{"formula": "YMgIr2Zn2", "sg": "Imm2", "xc": "r²SCAN", "unit cell volume [Å³]": 201.2, "number of formula units Z": 2}
{"formula": "Sn3S2Se4", "sg": "R3, rhombohedral", "xc": "PBE+D3(BJ)", "unit cell volume (hexagonal axes, 27 atoms) [Å³]": 663.4, "volume per atom [Å³]": 24.57}
{"formula": "Hg5Se4Te", "sg": "R3m, rhombohedral", "xc": "LDA", "volume of the unit cell (hexagonal axes) [Å³]": 877.8, "number of formula units Z": 3}
{"formula": "Ni2ZrSn", "sg": "Fm-3m, cubic", "xc": "r²SCAN", "volume of the unit cell (Z = 4) [Å³]": 246.4}
{"formula": "ordered Sn0.5Ge0.5S0.5Se0.5", "sg": "P21/m, monoclinic", "xc": "rev-vdW-DF2", "unit cell volume (8 atoms) [Å³]": 193.5}
{"formula": "ScSeH", "sg": "P-6m2, hexagonal", "xc": "r²SCAN", "cell volume V (3 atoms) [Å³]": 41.88}
{"formula": "PbSnSSe", "sg": "P2/m, monoclinic", "xc": "MACE-MPA-0 (machine-learned potential)", "volume of the unit cell [Å³]": 221.6, "number of formula units Z": 2}
{"formula": "Rb2TeCl4Br2", "sg": "I4/mmm, tetragonal", "xc": "SCAN", "conventional cell volume (18 atoms) [Å³]": 567.9}
{"formula": "ordered AlP0.25Sb0.75", "sg": "P-4m2, tetragonal", "xc": "PET-MAD-S 1.6 (machine-learned potential)", "volume of the unit cell [Å³]": 216.4, "number of atoms in the cell": 8}
{"formula": "AgAuSn6Bi2", "sg": "P2", "xc": "PET-OMat-S (machine-learned potential)", "conventional cell volume [Å³]": 274.5, "number of formula units Z": 1}
{"formula": "RuRhCo2", "sg": "R-3m, rhombohedral", "xc": "PBEsol", "unit-cell volume (hexagonal axes) [Å³]": 144.0, "number of atoms in the cell": 12, "volume per atom [Å³]": 12.00}
{"formula": "RbIn2PuBr6", "sg": "R3, rhombohedral", "xc": "r2SCAN+U", "unit cell volume (hexagonal axes, 30 atoms) [Å³]": 1220}
{"formula": "SiSn", "sg": "Cm", "xc": "GFN1-xTB (tight binding)", "unit cell volume [Å³]": 321.2, "number of atoms in the cell": 12, "volume per atom [Å³]": 26.77}
{"formula": "ordered NiRhAs0.5P0.5", "sg": "P4mm, tetragonal", "xc": "r²SCAN", "cell volume V (6 atoms) [Å³]": 74.82, "volume per atom [Å³]": 12.47}
{"formula": "Cu2ZnPbS4", "sg": "I-42m", "xc": "r²SCAN", "conventional cell volume [Å³]": 330.4, "number of atoms in the cell": 16}
{"formula": "rock salt NbN", "xc": "r²SCAN", "unit cell volume (8 atoms) [Å³]": 88.11}
{"formula": "Ni2CuPb", "sg": "Pmmn, orthorhombic", "xc": "r²SCAN", "unit cell volume (8 atoms) [Å³]": 110.6}
{"formula": "FeAl6Ge2", "sg": "P-62m, hexagonal", "xc": "MACE-MPA-0 (machine-learned potential)", "unit cell volume [Å³]": 142.9, "number of formula units Z": 1}
{"formula": "zinc blende BAs", "xc": "PBE", "cell volume V (8 atoms) [Å³]": 112.2}
{"formula": "La2ScAlO6", "sg": "I4/m, tetragonal", "xc": "PBEsol", "unit cell volume (20 atoms) [Å³]": 237.0}
{"formula": "Hf3Mo2C4", "sg": "P-3m1, trigonal", "xc": "r²SCAN", "conventional cell volume [Å³]": 112.0, "number of atoms in the cell": 9}
{"formula": "Sn3WTe5", "sg": "Pc", "xc": "HSE06+D3", "cell volume V [Å³]": 1008, "number of atoms in the cell": 36}
{"formula": "InB5N6", "sg": "P-62m, hexagonal", "xc": "PET-OMAD-S+D3(BJ) (machine-learned potential)", "cell volume V (12 atoms) [Å³]": 122.7, "volume per atom [Å³]": 10.23}
{"formula": "Ti3SiO8", "sg": "P2/m, monoclinic", "xc": "rigid-ion Morse (force field)", "conventional cell volume (12 atoms) [Å³]": 119.0}
{"formula": "CuP15", "sg": "P-1", "xc": "r²SCAN", "volume of the unit cell (Z = 2) [Å³]": 686.4}
{"formula": "LaAg2", "sg": "P6/mmm", "xc": "PBE", "unit cell volume [Å³]": 75.12, "number of atoms in the cell": 3}
{"formula": "Sr4Pd8InGa3", "sg": "Fmm2, orthorhombic", "xc": "PBEsol", "unit cell volume [Å³]": 1395, "number of formula units Z": 4}
{"formula": "RbBiO2", "sg": "C2/c, monoclinic", "xc": "r²SCAN", "volume of the unit cell [Å³]": 344.6, "number of formula units Z": 4}
{"formula": "PtRh", "sg": "Pmmn, orthorhombic", "xc": "rMS-RPBEl", "unit cell volume (4 atoms) [Å³]": 57.33, "volume per atom [Å³]": 14.33}
{"formula": "HfNi6Sn", "sg": "P4/mmm, tetragonal", "xc": "TM", "unit-cell volume (8 atoms) [Å³]": 99.38}
{"formula": "ScTi2Ru3", "sg": "P4/mmm, tetragonal", "xc": "PBEsol", "volume of the unit cell (6 atoms) [Å³]": 88.23}
{"formula": "Au3Zn", "sg": "Pm-3m, cubic", "xc": "PBEsol", "unit cell volume (4 atoms) [Å³]": 65.02}